{"formula": "MgHfIr2(110)", "sg": "P4/mmm, tetragonal", "case": "9.1 Å thick film", "xc": "DFT-PBEsol", "surface energy σ [J m-2]": 2.16}